Simulation summary

Q: What does Boltzmann equation in PET-OMAD, on a structure that the potential relaxed and DFT didn't give for Rb2GeS3 (C2/m, No. 12) (temperature: 300)?
A: The MLIP-BTE average phonon linewidth normalized by frequency at 300 K is 9.17 %.

Task: estimate the r²SCAN result for Sn3Au8 (C2/m, No. 12).
Answer: product of resistivity and electron mean free path along the least favourable axis 22.5 ×10⁻¹⁶ Ω m²

In the lab, unstrained BN (hBN, P63/mmc) shows an exciton binding energy of 149 meV (single crystal, optical absorption and cathodoluminescence). In the lab, unstrained BN (zincblende, F-43m) shows a refractive index of 2.117 (nominally at 540-590 nm).
Q: What does HSE06+BSE give for boron nitride (BN) (P-6m2, No. 187) (uniaxially strained by +2% along [1-100])?
A: The exciton binding energy (lowest direct state) is 0.650 eV, the optical gap (lowest bright exciton) is 5.050 eV and the index of refraction n at a wavelength of 589 nm accounting for electron-hole attraction is 2.191.

Q: What does r²SCAN+rVV10 give for La6TeBr8 (R-3, No. 148)?
A: The real part of the relative permittivity at 633 nm is -2.2 and the dielectric loss factor ε″ at 633 nm wavelength is 9.8.

Q: What does Boltzmann equation in the hybrid HSE06 give for Ga4GeSb2Te (I-4) (temperature: 300, grain: 20)?
A: The direction-averaged lattice thermal conductivity κ_lat at 300 K from the HSE06 phonon BTE is 12.81 W/(m K), the HSE06 Boltzmann-transport lattice thermal conductivity κl along the poorest-conducting direction at 300 K is 11.31 W/(m K), the κph anisotropy ratio (max/min, 300 K, HSE06-BTE) is 1.20, the mean relative phonon linewidth at 300 K (BTE, HSE06) is 0.72 %, the fractional contribution of the wave-like channel to κph at T = 300 K (BTE, HSE06 force constants) is 0.65 % and the orientation-averaged phonon thermal conductivity at 300 K for a crystallite size of 20 nm, calculated with the HSE06 hybrid functional is 2.68 W/(m K).

Q: What does r²SCAN give for VCsP2S7 (C2, No. 5)?
A: The distance to the convex hull is 0.0 meV atom⁻¹, the cohesive energy per atom is 3.77 eV per atom and the crystal density is 2.72 g cm⁻³.

Q: What does r²SCAN with HSE06 band edges give for Ce on the Hf site in Hf3CeO8 (P-1, No. 2) (2i site at (0.22, 0.71, 0.48)) (remark: further charges may be stable)?
A: The luminescence band width at 300 K for capture of an electron by the defect with charge +3 is 0.56 eV.

Q: What does r²SCAN give for an isolated Zn solute atom in Pu2C3-type diyttrium tricarbide (remark: it replaces C; with a chemical potential of -0.32 eV for the replaced atom)?
A: The E_sol relative to the pure solute element is 1.90 eV.

Q: What does r²SCAN give for ZnCaO2 (Pna21, No. 33)?
A: The Ps is 51.4 μC/cm2, the ferroelectric switching barrier (upper bound) is 20.3 meV atom⁻¹, the polar well depth ΔE per atom (upper bound) is -6.9 meV atom⁻¹, the upper limit on the intrinsic ferroelectric switching field Esw is 7.1 MV/cm and the energy of the nonpolar reference structure relative to the polar phase is 20.3 meV atom⁻¹.

Task: estimate the r²SCAN result for Fe4CeB4 (P42/n, No. 86).
Answer: V/N 10.6 Å3/atom

Task: estimate the DFT-LDA result for O-site P (site 3 of 3) in Cr3NaO8 (C2/m, No. 12) (1 of 24 replaced) (remark: doubtful: it includes the strain energy of another functional's geometry).
Answer: energy of substitution 5.21 eV

Task: estimate the r²SCAN result for calcium cyanate (CaC2O2N2) (R3c, No. 161) (at a temperature of 300 K).
Answer: lattice heat conductivity 0.87 W/(m K), isotope-pure lattice thermal conductivity (LTC) 0.89 W/(m K), lattice thermal conductivity κL for 100 nm grains 0.87 W/(m K), phonon thermal diffusivity 0.42 mm²/s, volumetric heat capacity at constant volume 2.06 MJ/(m³ K) and heat-capacity-weighted anharmonic phonon linewidth as a percentage of frequency 7.7

Q: What does r²SCAN+rVV10 give for PaLa3Rb3S8 (R-3m, No. 166)?
A: The effective mass of conduction electrons within the a–b plane is 1.2 m_e and the electron effective mass me* along the c direction is 1.1 m_e.

Q: What does r²SCAN give for MnZn6 (Fm-3m)?
A: The imaginary part of the dielectric constant due to interband transitions at 3 eV is 16 and the imaginary part of the dielectric constant due to interband transitions at 5 eV is 5.5.

Task: estimate the r²SCAN with HSE06 band edges result for the AlN(0001)/MoAl5 interface (remark: this method failed its lab check).
Answer: electron barrier height 2.40 eV and hole barrier height 3.21 eV

Task: estimate the HSE result for Si3C (Imm2) (-3% biaxial strain in the (001) plane).
Answer: V/N 14.2 Å3/atom

Q: What does GGA-PBEsol give for Zr6N (P-31m, No. 162) (uniaxially strained by +0.5% along [11-20])?
A: The DOS near EF (about ±0.2 eV) is 0.901 states/eV per atom, the strain energy per atom is 0.198 meV atom⁻¹ and the uniaxial tensile stress (negative in compression) is 0.714 GPa.

Task: estimate the r²SCAN shifted to the HSE06 gap result for BaAgC2O6 (C2/c, No. 15).
Answer: long-wavelength index of refraction 2.26, high-frequency dielectric constant ε∞ 5.10, real part of the complex refractive index at 589 nm 1.91, long-wavelength birefringence 0.853, birefringence value (Δn) at λ = 589 nm 1.841 and threshold energy for direct absorption of 1 per micrometer 1.58 eV

Q: What does r²SCAN+U give for MnTl3O4 (P63, No. 173)?
A: The net spin moment is 0.25 μB per atom.

Task: estimate the r²SCAN result for Ti4N3 (I4/mmm, No. 139).
Answer: N_3d(EF) of Ti in states/(eV·Ti atom) 0.82 and N_2p(EF) of N in states/(eV·N atom) 0.088

Q: What does r²SCAN+rVV10 give for LaPbRbCl6 (P-31c, No. 163)?
A: The principal EFG component Vzz at the La site is 2.97 ×10²¹ V/m², the EFG asymmetry (La) is 0.00, the La quadrupolar coupling magnitude is 14.8 MHz, the highest zero-field quadrupole resonance frequency of the La nuclei is 3.17 MHz, the principal EFG component Vzz at the Cl site is 3.71 ×10²¹ V/m² and the EFG asymmetry (Cl) is 0.98.

Q: What does r²SCAN+rVV10 give for HgRb3Cl5 (I4/mcm, No. 140)?
A: The distance to the convex hull is 28 meV atom⁻¹, the cohesive energy per atom is 2.90 eV per atom, the crystal density is 3.82 g cm⁻³ and the ΔEf with SOC is -1.816 eV per atom.

Task: estimate the r²SCAN result for Be7PbS5Se3 (P3m1, No. 156) (remark: doubtful: differences from other cells or methods may come from unequal k-meshes, smearings or other settings).
Answer: lowest Γ-point phonon frequency excluding acoustic modes (imaginary reported as negative) -39.12 cm^-1

Q: What does r²SCAN give for CaAu3In3 (Pmmn)?
A: The perceptual lightness L* is 83, the CIE 1976 a* coordinate is 6, the CIELAB b* (+ yellow, − blue) is -1 and the metric chroma C*ab is 6.

Q: What does r²SCAN give for Hg3MgS2Se2 (Fmm2, No. 42)?
A: The bulk modulus B0 is 54 GPa.

Q: What does r²SCAN give for CrWV (Cmcm, No. 63)?
A: The real part of the relative permittivity at 633 nm is 3.3 and the dielectric loss factor ε″ at 633 nm wavelength is 28.

Task: estimate the r²SCAN+rVV10 result for CoNi3Se8 (C2/m, No. 12).
Answer: average Bader charge of Ni 0.48 e, average Bader charge of Co 0.54 e and average Bader charge of Se -0.25 e

Q: What does r²SCAN give for PtRh4La2B4 (Fmmm, No. 69)?
A: The V/N is 14.5 Å3/atom.

Task: estimate the r²SCAN result for KO2 (P21/c).
Answer: elastic stiffness constant C46 -0.4 GPa

Q: What does r²SCAN give for AcCe3La2N6 (C2/m, No. 12)?
A: The N_5d(EF) of La in states/(eV·La atom) is 0.40, the N_4f(EF) of La in states/(eV·La atom) is 0.038, the N_5d(EF) of Ce in states/(eV·Ce atom) is 0.18, the N_4f(EF) of Ce in states/(eV·Ce atom) is 1.67, the N_6d(EF) of Ac in states/(eV·Ac atom) is 0.40 and the N_5f(EF) of Ac in states/(eV·Ac atom) is 0.043.

Task: estimate the r²SCAN+U result for Pu2Cs3Br9 (P-3m1, No. 164).
Answer: net spin moment 0.00 μB per atom

Q: What does r²SCAN give for CuGe2As3 (Cc, No. 9)?
A: The bulk modulus B0 is 72 GPa.